First-principles data

Task: estimate the MACE-MPA-0 (machine-learned potential) result for ZrTiSi2 in P21/m.
Answer: conventional cell volume 130.6 Å³ and number of atoms in the cell 8

Q: What does r²SCAN give for BaRa2TeO6 in Pc?
A: The conventional cell volume is 358.8 Å³ and the number of atoms in the cell is 20.

Q: What does rVV10 give for HgB2C8N8 in P-3m1?
A: The conventional cell volume (Z = 1) is 315.1 Å³ and the volume per atom is 16.59 Å³.

Q: What does r²SCAN give for LaSO in Cmce?
A: The conventional cell volume is 467.9 Å³ and the number of atoms in the cell is 24.

Task: estimate the DFT-LDA result for CdSb in Pbca.
Answer: conventional cell volume 441.3 Å³ and number of atoms in the cell 16

Q: What does r²SCAN give for Al2BeSiN4 in Pmn21?
A: The conventional cell volume is 150.1 Å³, the number of atoms in the cell is 16 and the volume per atom is 9.380 Å³.

Task: estimate the r²SCAN result for Zr3Ca2O8 in C2/m.
Answer: conventional cell volume (Z = 2) 371.8 Å³

Q: What does r²SCAN give for RhFe3 in Fm-3m?
A: The conventional cell volume is 201.4 Å³ and the number of formula units Z is 4.

Task: estimate the MACE-MPA-0+D3(BJ) (machine-learned potential) result for Ag3ScY2O6 in C2/m.
Answer: conventional cell volume 377.5 Å³ and number of formula units Z 2

Q: What does PET-MAD-S 1.6 (machine-learned potential) give for Al3Nb5 in Cmmm?
A: The conventional cell volume is 273.8 Å³ and the number of formula units Z is 2.

Task: estimate the GAM result for MgTa3 in P4/mmm.
Answer: conventional cell volume (4 atoms) 74.20 Å³

Q: What does GGA-PBEsol give for Bi4Y5S in I4/m?
A: The conventional cell volume (20 atoms) is 567.1 Å³.

Q: What does BEEF-vdW give for ZnPdCa in Pnma?
A: The conventional cell volume is 253.6 Å³ and the number of atoms in the cell is 12.

Task: estimate the OFR2 result for B2 CoTi.
Answer: conventional cell volume (2 atoms) 26.60 Å³

Task: estimate the r²SCAN result for FeCo in P-3m1 (remark: not the ground state).
Answer: conventional cell volume 45.43 Å³, number of formula units Z 2 and volume per atom 11.36 Å³

Q: What does optB88-vdW give for In2CO in P3m1?
A: The conventional cell volume (Z = 1) is 69.57 Å³.

Q: What does r²SCAN give for Y2Pt3Cu in P63/mmc?
A: The conventional cell volume is 216.8 Å³, the number of atoms in the cell is 12 and the volume per atom is 18.07 Å³.

Task: estimate the r²SCANh result for Y27SiN26 in Fm-3m.
Answer: conventional cell volume 3231 Å³ and number of atoms in the cell 216

Task: estimate the rev-vdW-DF2 result for Bi3Se4 in R-3m.
Answer: conventional cell volume (hexagonal axes, Z = 3) 611.8 Å³

Q: What does PET-OMAD-S (machine-learned potential) give for Ga3Al2P3N2 in R3m?
A: The conventional cell volume (hexagonal axes) is 488.6 Å³ and the number of formula units Z is 3.

Task: estimate the optB88-vdW result for RbH2PO4 in I-42d.
Answer: conventional cell volume (Z = 4) 412.8 Å³

Q: What does GGA-PBEsol give for YBiC3N6 in R3c?
A: The conventional cell volume (hexagonal axes) is 1112 Å³ and the number of atoms in the cell is 66.

Task: estimate the r²SCAN result for Ra2ZnF6 in P-3m1.
Answer: conventional cell volume 139.5 Å³ and number of formula units Z 1

Task: estimate the HSE result for Ru2SrO6 in P-31m.
Answer: conventional cell volume 123.2 Å³ and number of atoms in the cell 9

Task: estimate the GGA-PBE result for MoTiSr2S6 in I4/m.
Answer: conventional cell volume 426.2 Å³ and number of atoms in the cell 20

Q: What does N12 give for In4CuPd in P4/mmm?
A: The conventional cell volume (Z = 1) is 127.5 Å³.

Q: What does r²SCAN give for W3ReSi8 in Cmmm?
A: The conventional cell volume (24 atoms) is 319.4 Å³ and the volume per atom is 13.31 Å³.

Q: What does GGA-PBEsol give for SnGa3IrScY2Ge in Pm?
A: The conventional cell volume is 174.6 Å³ and the number of atoms in the cell is 9.

Task: estimate the r²SCAN result for Ti5Sc3N8 in R-3m.
Answer: conventional cell volume (hexagonal axes) 483.8 Å³ and number of atoms in the cell 48

Task: estimate the r²SCAN+D3(BJ) result for Nb4Se3S5 in P3m1.
Answer: conventional cell volume 243.9 Å³ and number of formula units Z 1

Q: What does r²SCAN give for Cd3Zr5 in P4/mmm?
A: The conventional cell volume is 176.9 Å³ and the number of formula units Z is 1.

Q: What does r²SCAN+rVV10 give for MnCdSe2 in Pna21?
A: The conventional cell volume (16 atoms) is 422.9 Å³.